Simulation summary

With r2SCAN+rVV10, we obtain for monoclinic UCdK2Te4 (P2/m) a formation energy relative to the convex hull of 46 meV/atom, an atomization energy per atom of 3.40 eV atom⁻¹, a density of states at the Fermi level of 0.29 per eV per atom, a Sommerfeld parameter γ from the bare DOS at EF of 5.36 mJ/(mol K²), a D_calc of 5.59 g/cm³ and a spin-orbit-corrected formation energy per atom of -1.002 eV atom⁻¹.